Computed values

ZnIrNiHf (space group I-4m2, No. 119) | DFT-r2SCAN | unit cell volume (8 atoms): 116.9 Å³
CrHfNSe2 (space group R-3m) | r2SCAN+rVV10 | volume of the conventional unit cell (hexagonal axes, 30 atoms): 524.7 Å³ | volume per atom: 17.49 Å³
CdAg2SiTe4 (space group I-42m, No. 121) | PET-MAD-S 1.6+D3(BJ) (machine-learned potential) | conventional cell volume: 496.1 Å³ | number of formula units Z: 2
BiSb3S2Te4 (space group Pm, No. 6) | r2SCAN+D3(BJ) | volume of the unit cell (10 atoms): 306.5 Å³
Na2HfMoO6 (space group P-31c) | DFT-r2SCAN | unit cell volume: 263.8 Å³ | number of formula units Z: 2
SnCuNa2Cl6 (space group R3, No. 146) | r2SCAN+SOC | unit cell volume (hexagonal axes): 716.0 Å³ | number of formula units Z: 3
Zn15Cu4Pd (space group P4/mmm, No. 123) | DFT-r2SCAN | unit cell volume (Z = 1): 265.0 Å³
W3Co3C (space group Fd-3m) | DFT-r2SCAN | unit cell volume (112 atoms): 1343 Å³
CaMgSi (space group Pnma) | PBE+D3 | cell volume: 262.9 Å³ | number of atoms in the cell: 12
WSnTe4 (space group P-6m2, No. 187) | rev-vdW-DF2 | conventional cell volume (Z = 1): 168.6 Å³
Al2Ag2La (space group I4/mmm, No. 139) | PET-MAD-S 1.6 (machine-learned potential) (remark: doubtful: it relaxed to a cell whose proportions differ from the given one's by over 8%) | cell volume (Z = 2): 212.1 Å³ | volume per atom: 21.21 Å³
Cr2KF6 (space group P-1, No. 2) | r2SCAN+U | unit cell volume (18 atoms): 268.2 Å³
Ir2Gd (space group Fd-3m, No. 227) | DFT (LDA) | conventional cell volume (24 atoms): 415.2 Å³ | volume per atom: 17.30 Å³
GaBN2 (space group P3m1, No. 156) | MACE-MPA-0 (machine-learned potential) | unit-cell volume: 34.80 Å³ | number of atoms in the cell: 4
Sr2LiRbBr6 (space group R3, No. 146) | r2SCAN+rVV10 | unit cell volume (hexagonal axes): 1052 Å³ | number of formula units Z: 3
NbInS2 (space group P-6m2, No. 187) | DFT-r2SCAN | unit cell volume (4 atoms): 83.36 Å³ | volume per atom: 20.84 Å³